First-principles data

C20H42S2 (P-1, #2); r2SCAN+rVV10; electron effective mass in a direction tilted 15 degrees from the a axis 1.1 mₑ; electron effective mass m* along a direction tilted 15° from the reciprocal axis b* 2.4 mₑ
Bi2MoO8Pa (Cmmm, #65); r2SCAN meta-GGA; electron effective mass along a 0.43 mₑ; electron mass parallel to the c-axis 0.88 mₑ; electron effective mass along the b axis 1.4 mₑ
HN3Si2 (Cmc21, #36); r2SCAN meta-GGA; electron mass parallel to the c-axis 0.45 mₑ; electron effective mass along the b axis 0.48 mₑ; electron effective mass along a 0.50 mₑ
C11H10Cl2CuIN2S2 (P-1, #2); r2SCAN+rVV10; electron effective mass at 15° from c* 22 mₑ; electron effective mass along an axis tilted 11 degrees from [110] 45 mₑ
AgBi2S5Sc (Cmc21, #36); r2SCAN meta-GGA; electron effective mass along a 0.18 mₑ; electron effective mass along the b axis 0.45 mₑ; electron mass parallel to the c-axis 0.61 mₑ
Br2Cu4O12PbSe4 (C2/c, #15); r2SCAN meta-GGA; electron mass parallel to the c-axis 1.0 mₑ
Cr2Ni3O8 (C2221, #20); r2SCAN+U; electron mass parallel to the c-axis 2.0 mₑ; electron effective mass along a 2.7 mₑ; electron effective mass along the b axis 3.5 mₑ
CaSnSr (P4/nmm, #129); r2SCAN meta-GGA; ab-plane effective electron mass 0.50 mₑ; electron mass parallel to the c-axis 0.25 mₑ
SrAl2H8 (C2/m); r2SCAN meta-GGA; electron effective mass at 5° from c* 0.35 mₑ; electron effective mass in a direction tilted 5 degrees from the a axis 0.81 mₑ; electron effective mass along the b axis 0.84 mₑ
Cl8HgReTl2 (P-1, #2); r2SCAN+rVV10; electron effective mass along an axis tilted 19 degrees from [01−1] 9.1 mₑ; electron effective mass along an axis tilted 26 degrees from [10−1] 16 mₑ
BO9Pr3W (P63, #173); r2SCAN meta-GGA; ab-plane effective electron mass 5.1 mₑ; electron mass parallel to the c-axis 2.0 mₑ
LiHgO (C2/m); r2SCAN+rVV10; electron effective mass along an axis tilted 25 degrees from [101] 0.31 mₑ; electron effective mass along an axis tilted 18 degrees from [10−1] 0.70 mₑ; electron effective mass along the b axis 0.72 mₑ
Cl5CuTlV (C2/c, #15); r2SCAN+U+rVV10; effective electron mass at 14° to the a* axis 1.9 mₑ; electron effective mass along the b axis 3.9 mₑ; electron m* at 14° relative to the c axis 11 mₑ
C14H12O2S2 (P-1); r2SCAN+rVV10; electron mass parallel to the c-axis 1.9 mₑ; m_e* (⊥ ac) 12 mₑ; electron effective mass in a direction tilted 5 degrees from the a axis 28 mₑ
Ba2CsIO6 (R-3, #148); r2SCAN meta-GGA; ab-plane effective electron mass 0.58 mₑ; electron mass parallel to the c-axis 0.77 mₑ
Mg3N4SiSr (I41/a, #88); r2SCAN meta-GGA; ab-plane effective electron mass 0.34 mₑ; electron mass parallel to the c-axis 0.37 mₑ